Calculated properties

compound & symmetry & method & density of states at the Fermi level [per eV per atom] \\
\hline
SrFeZnGa$_2$ & P4/mmm & DFT (r2SCAN) & 0.12 \\